First-principles data

Compound & Symmetry & Functional & Result \\
\hline
Ti2Ag4S2Te3Se & P1 & PET-OMat-S (machine-learned potential) & cell volume V 330.7 Å³; number of formula units Z 1 \\
ScLiSTe & P3m1 & PET-MAD-S 1.6 (machine-learned potential) & unit-cell volume 95.62 Å³; number of formula units Z 1 \\
WO3 & P4/nmm & rev-vdW-DF2 & cell volume V (8 atoms) 111.3 Å³; volume per atom 13.91 Å³ \\
LaCo2Si & R-3m & SevenNet-0 (machine-learned potential) & unit cell volume (hexagonal axes, Z = 3) 207.1 Å³ \\
Chevrel-phase AgMo6S8 & - & GFN1-xTB (tight binding) & volume of the unit cell (hexagonal axes) 858.2 Å³; number of atoms in the cell 45; volume per atom 19.07 Å³ \\
SrH2 & P63/mmc & DFT-HSE06 & cell volume 83.31 Å³; number of atoms in the cell 6 \\
LiMoN2 & R-3m & DFT-r2SCAN & cell volume (hexagonal axes, 12 atoms) 115.4 Å³; volume per atom 9.620 Å³ \\
In2CuLaSi & Imm2 & DFT-PBEsol & volume of the unit cell 213.2 Å³; number of atoms in the cell 10 \\
Rh2O3 & R-3c & r2SCAN0 & unit-cell volume (hexagonal axes, Z = 6) 309.6 Å³ \\
Bi4Li4SeS3 & Cm & DFT-PBEsol & unit-cell volume (24 atoms) 592.0 Å³; volume per atom 24.67 Å³ \\
Zn2Ni3CoP2 & Pm & DFT-r2SCAN & volume of the unit cell 96.80 Å³; number of formula units Z 1 \\
Co5RuTaNb & Pmm2 & DFT-r2SCAN & conventional cell volume 97.58 Å³; number of formula units Z 1; volume per atom 12.20 Å³ \\
SnZn4O5 & R3m & DFT-PBEsol & unit cell volume (hexagonal axes) 385.3 Å³; number of formula units Z 3; volume per atom 12.84 Å³ \\
GaIn2N3 & P61 & DFT-r2SCAN & cell volume (36 atoms) 505.1 Å³ \\
FeCsO2 & Ima2 & DFT-HSE06 & unit cell volume (Z = 4) 297.6 Å³; volume per atom 18.60 Å³ \\
Heusler MnCo2Ge & - & DFT-r2SCAN & cell volume V (16 atoms) 183.7 Å³ \\
cubic SnBaO3 & Pm-3m & DFT-PBE & cell volume V 75.25 Å³; number of formula units Z 1 \\
ZnHgSe2 & P3m1 & DFT-PBE & unit cell volume 108.1 Å³; number of formula units Z 1 \\
La8S & P-62m & DFT-PBEsol & conventional cell volume 286.9 Å³; number of atoms in the cell 9 \\
Ga2Ti2N & Cm & DFT-r2SCAN & unit cell volume 2026 Å³; number of formula units Z 30 \\
Zr5HfN5 & C2/m & DFT-PBEsol & cell volume (Z = 2) 281.6 Å³ \\
Tl2MgC2 & P-3m1 & DFT-PBE & unit cell volume 87.57 Å³; number of atoms in the cell 5 \\
CsAu3S2 & P-3m1 & r2SCAN+rVV10 & conventional cell volume (6 atoms) 168.0 Å³ \\
MgPbSe2 & Cm & rev-vdW-DF2 & volume of the conventional unit cell 215.2 Å³; number of atoms in the cell 8 \\
MgAl2S4 & P63mc & r2SCAN+rVV10 & unit-cell volume (14 atoms) 287.3 Å³ \\
CsGeClI2 & P4/mmm & PET-MAD-S 1.6 (machine-learned potential) & volume of the conventional unit cell (5 atoms) 187.8 Å³ \\
Sn2Mg2Sr & I4/mmm & PET-MAD-S 1.6 (machine-learned potential) & unit cell volume (Z = 2) 289.0 Å³; volume per atom 28.90 Å³ \\
ScYN2 & C2/m & DFT-PBEsol & volume of the unit cell 305.2 Å³; number of formula units Z 6 \\
AcS & Fm-3m & r2SCAN+rVV10 & conventional cell volume (8 atoms) 224.2 Å³ \\
Ru2CoCuAl2 & P4/mmm & MACE-MPA-0 (machine-learned potential) & volume of the conventional unit cell 76.65 Å³; number of formula units Z 1 \\
AuNa2 & I4/mcm & optB88-vdW & cell volume (12 atoms) 302.6 Å³ \\
cubic AlAs & - & GFN1-xTB (tight binding) & unit cell volume 173.5 Å³; number of formula units Z 4; volume per atom 21.69 Å³ \\